DFT results

PET-OMat-S+D3(BJ) (machine-learned potential) run on monoclinic In₄Al₂P₅Sb (Pm, No. 6) finished: unit-cell volume (12 atoms) = 298.7 Å³
HSE06 run on tetragonal RbSiF₅ (I4̄, No. 82) finished: unit-cell volume = 245.8 Å³, number of formula units Z = 2, volume per atom = 17.56 Å³
PBEsol run on rhombohedral Al₄Te₃ (R3̄m, No. 166) finished: unit-cell volume (hexagonal axes, 21 atoms) = 499.2 Å³
HSEsol run on gamma-Ge3N4 (Fd-3m) finished: unit-cell volume (56 atoms) = 539.8 Å³
HSE06 run on tetragonal Na₂InNbO₄ (I4̄2m, No. 121) (remark: doubtful: it relaxed to a cell whose proportions differ from the given one's by over 8%) finished: unit-cell volume = 273.3 Å³, number of atoms in the cell = 16, volume per atom = 17.08 Å³
HSE06 run on In2AlGa2P4As (Cm) finished: unit-cell volume (20 atoms) = 456.6 Å³
r²SCAN run on hexagonal Ba₃Rh₂WO₉ (P6₃/mmc, No. 194) finished: unit-cell volume (Z = 2) = 407.7 Å³, volume per atom = 13.59 Å³
MACE-MPA-0 (machine-learned potential) run on orthorhombic VRuCoNi (Pmmm, No. 47) finished: unit-cell volume = 48.23 Å³, number of atoms in the cell = 4, volume per atom = 12.06 Å³
r²SCAN run on tetragonal Sr₂Rh₄IrSn₃ (P4̄m2, No. 115) finished: unit-cell volume (10 atoms) = 212.9 Å³
LDA run on cubic MgCo₂Si (Fm3̄m, No. 225) finished: unit-cell volume (16 atoms) = 174.5 Å³
r2SCAN+D3(BJ) run on trigonal Ga₂TeS (P3̄m1, No. 164) finished: unit-cell volume = 205.8 Å³, number of formula units Z = 2
PBE+D3(BJ) run on orthorhombic WSSe (Imm2, No. 44) finished: unit-cell volume = 448.0 Å³, number of formula units Z = 8
r²SCAN run on tetragonal CsBe₄P₂As (P4/mmm, No. 123) finished: unit-cell volume (Z = 1) = 142.3 Å³
MS2 run on Zn3In2S6 (P3m1) finished: unit-cell volume (11 atoms) = 235.8 Å³
PBE run on monoclinic PtNi₃ (C2/m, No. 12) finished: unit-cell volume = 195.4 Å³, number of atoms in the cell = 16
PBE+D3 run on half-Heusler titanium nickel tin (F4̄3m, No. 216) finished: unit-cell volume = 203.3 Å³, number of formula units Z = 4